First-principles data

SrGeP2 [I-42d]; r2SCAN-L; volume of the conventional unit cell (Z = 4): 386.5 Å³
ScInN2 [R-3m, rhombohedral]; PBE; volume of the conventional unit cell (hexagonal axes): 294.7 Å³; number of formula units Z: 6
tetragonal KBiTi2O6 [P4mm, tetragonal]; r²SCAN; volume of the conventional unit cell (10 atoms): 118.7 Å³
titanite-type CaSi2O5 [C2/c, monoclinic]; vdW-DF2; volume of the conventional unit cell: 340.8 Å³; number of atoms in the cell: 32
MnMoPtNi [Pmmm]; PET-OMat-S (machine-learned potential); volume of the conventional unit cell (4 atoms): 53.43 Å³; volume per atom: 13.36 Å³
ScIr3Ge7 [R-3c, rhombohedral]; r²SCAN; volume of the conventional unit cell (hexagonal axes): 1088 Å³; number of formula units Z: 6
Ba6SrMg2Ca3 [Imm2, orthorhombic]; r²SCAN; volume of the conventional unit cell: 1150 Å³; number of formula units Z: 2; volume per atom: 47.92 Å³
LaCuSeS [Pnma]; PBE; volume of the conventional unit cell: 402.9 Å³; number of atoms in the cell: 16
BaAg4Te3 [Cmcm, orthorhombic]; r2SCAN+rVV10; volume of the conventional unit cell (Z = 4): 885.1 Å³
Co3Cu2Al8 [Cmmm, orthorhombic]; PBEsol; volume of the conventional unit cell: 365.1 Å³; number of formula units Z: 2; volume per atom: 14.04 Å³
C14H17ClO3S [P2_1, monoclinic]; r2SCAN+rVV10; volume of the conventional unit cell (Z = 2): 700.6 Å³; volume per atom: 9.730 Å³
Sn7Ge2Si7 [P3m1, trigonal]; PBEsol; volume of the conventional unit cell: 418.8 Å³; number of formula units Z: 1
NiAgCu4 [Pm, monoclinic]; PBE; volume of the conventional unit cell: 76.41 Å³; number of atoms in the cell: 6
ceria (CeO2); BEEF-vdW; volume of the conventional unit cell: 166.7 Å³; number of formula units Z: 4
CsTlBr3 [Pm-3m]; MACE-MPA-0 (machine-learned potential); volume of the conventional unit cell (Z = 1): 205.0 Å³
SiO2 [P6322]; non-SCC DFTB (tight binding); volume of the conventional unit cell: 176.8 Å³; number of atoms in the cell: 12
GaAl3Se4 [I-42m, tetragonal]; PBEsol; volume of the conventional unit cell: 351.0 Å³; number of formula units Z: 2
Au2SnAs [R-3m, rhombohedral]; r²SCAN; volume of the conventional unit cell (hexagonal axes, Z = 3): 254.3 Å³; volume per atom: 21.19 Å³
C4H8CdO6 [P2_1/c, monoclinic]; r2SCAN+rVV10; volume of the conventional unit cell (Z = 4): 666.5 Å³
Nb2O5 [Pbam, orthorhombic]; r²SCAN; volume of the conventional unit cell (Z = 2): 240.7 Å³; volume per atom: 17.19 Å³
Ca11(CN2)2N6 [P4_2/mnm, tetragonal]; r²SCAN; volume of the conventional unit cell: 750.3 Å³; number of atoms in the cell: 46
TaOI3 [C2/m]; r2SCAN+D3(BJ); volume of the conventional unit cell: 628.6 Å³; number of formula units Z: 4
2H-ScCuO2 [P63/mmc]; SCAN+rVV10; volume of the conventional unit cell (Z = 2): 101.2 Å³
Zn3STe2 [P1]; Stillinger-Weber (force field) (remark: doubtful: it relaxed to a cell whose proportions differ from the given one's by over 8%); volume of the conventional unit cell (Z = 2): 289.6 Å³; volume per atom: 24.13 Å³
LaNiSi [I4_1md, tetragonal]; r²SCAN; volume of the conventional unit cell: 245.2 Å³; number of atoms in the cell: 12; volume per atom: 20.43 Å³
C2H8Cl2N4O2Zn [P-1, triclinic]; HSE06+D3; volume of the conventional unit cell (Z = 2): 431.6 Å³
Ca5Pd2Sn [I4/mcm, tetragonal]; r²SCAN; volume of the conventional unit cell: 895.0 Å³; number of formula units Z: 4
ScB2 [Cmcm, orthorhombic]; r²SCAN; volume of the conventional unit cell: 142.8 Å³; number of atoms in the cell: 12; volume per atom: 11.90 Å³
wurtzite MgTe [P63mc]; r²SCAN; volume of the conventional unit cell (Z = 2): 134.9 Å³
La2In3Sn2Pb [Pmmm, orthorhombic]; PET-MAD-S 1.6 (machine-learned potential); volume of the conventional unit cell: 217.3 Å³; number of formula units Z: 1
chalcopyrite ZnGeAs2; HSEsol; volume of the conventional unit cell (16 atoms): 353.1 Å³
TaHf2NbGe4 [Pmmm]; PET-MAD-S 1.6 (machine-learned potential); volume of the conventional unit cell: 140.5 Å³; number of formula units Z: 1; volume per atom: 17.57 Å³